Experiment gives Ta2O5 (phase not stated) a formation enthalpy of -2091.6 kJ/mol, or -3.0969 eV/atom (298 K).
Q: What does PBEsol give for Ta2O5 (Cmmm, orthorhombic) (input structure: Cmmm, No. 65)?
A: The formation energy per atom is -2.9 eV per atom.

Q: What does r2SCAN give for MoCoPt6 (C2/m, monoclinic)?
A: The formation energy per atom is -0.2 eV per atom.

Task: estimate the r2SCAN result for Mg2Pd6P (Immm, orthorhombic).
Answer: formation energy per atom -0.6 eV per atom

Q: What does r2SCAN give for ScCoGe3 (Cmmm, orthorhombic)?
A: The formation energy per atom is -0.4 eV per atom.

Task: estimate the r2SCAN result for Ti5ZnAl4 (P4/mmm).
Answer: formation energy per atom -0.4 eV per atom

Q: What does MACE-MPA-0 (machine-learned potential) give for In2Ge2O7 (P4_32_12, tetragonal)?
A: The formation energy per atom is -1.8 eV per atom.

Task: estimate the HSE06 result for La2Ti2SiO9 (C2/m, monoclinic).
Answer: formation energy per atom -3.4 eV per atom

Task: estimate the r2SCAN result for GaIrO4 (I4_1md, tetragonal).
Answer: formation energy per atom -1.4 eV per atom

Task: estimate the r2SCAN+rVV10 result for Ba8P5At (I-4, tetragonal).
Answer: formation energy per atom -1.4 eV per atom

Task: estimate the r2SCAN+U result for ScMoO2 (C2/c, monoclinic).
Answer: formation energy per atom -2.6 eV per atom

Task: estimate the r2SCAN+rVV10 result for LiYbBi (Pnma, orthorhombic).
Answer: formation energy per atom -0.9 eV per atom

Task: estimate the r2SCAN+rVV10 result for NH4AlI4 (I4_1/a, tetragonal).
Answer: formation energy per atom -0.6 eV per atom

Task: estimate the r2SCAN result for Sc4GaN3 (P63/mmc).
Answer: formation energy per atom -1.8 eV per atom

Task: estimate the PBEsol result for Nb10Ge7 (P-31m, trigonal).
Answer: formation energy per atom -0.5 eV per atom

Q: What does PBEsol give for CdZrSeO6 (P312, trigonal)?
A: The formation energy per atom is -1.6 eV per atom.

Measurements on Cr5O12 (Pbcn) find a formation enthalpy of -2935.1 kJ/mol (298 K).
Q: What does r2SCAN+U give for Cr5O12 (Pbcn, orthorhombic)?
A: The formation energy per atom is -1.8 eV per atom.

Q: What does r2SCAN give for Ti2Ta5 (I4/mmm, tetragonal)?
A: The formation energy per atom is 0.0 eV per atom.

Experimentally, CoSb (P63/mmc) has a formation enthalpy of -41.8 kJ/mol (γ).
Q: What does r2SCAN give for NiAs-type CoSb?
A: The formation energy per atom is 0.0 eV per atom.

When CdTeO3 (phase not stated) is measured, the formation enthalpy is -645.6 kJ/mol (crystalline).
Task: estimate the LAK result for β-CdTeO3 (Pnma).
Answer: formation energy per atom -1.4 eV per atom

Q: What does r2SCAN+rVV10 give for Cs3SI (Pnma, orthorhombic)?
A: The formation energy per atom is -1.5 eV per atom.

Q: What does r2SCAN+U give for SrV(PO4)2 (P-1)?
A: The formation energy per atom is -2.7 eV per atom.

Q: What does r2SCAN give for Zr3Ti2Mn3 (R3m, rhombohedral)?
A: The formation energy per atom is -0.1 eV per atom.

Q: What does r2SCAN give for CaGa2WTe6 (P1)?
A: The formation energy per atom is -0.6 eV per atom.

Q: What does r2SCAN+U give for Cu2NiTiO4 (P2/m, monoclinic)?
A: The formation energy per atom is -1.7 eV per atom.